1. Pd4Cu5Sb (space group P-1): DFT-r2SCAN product of resistivity and electron mean free path along the least favourable axis 20.6 ×10⁻¹⁶ Ω m²
2. Li4RhIrGa2 (space group P-4m2): DFT-r2SCAN product of resistivity and electron mean free path along the least favourable axis 12.7 ×10⁻¹⁶ Ω m²